With GGA-PBE, we obtain for ZrTiSi2 (Pmn21) a unit-cell volume of 130.8 Å³ and a number of formula units Z of 2.
Calculations on Lu$_3$O$_{12}$Sc$_4$Tl (Pm) with r²SCAN yield a unit-cell volume of 240.8 Å³ and a number of formula units Z of 1.